Simulation summary

| compound | space group | system | functional | remark | formation energy (charge 0, Fermi level at VBM) [eV] | formation energy (charge -2, Fermi level at VBM) [eV] |
|---|---|---|---|---|---|---|
| GeAsSe | Pnna | O on Se's site, in the growth that favours it most | r2SCAN+rVV10 with HSE06 band edges | further charges may be stable | 0.71 | 5.03 |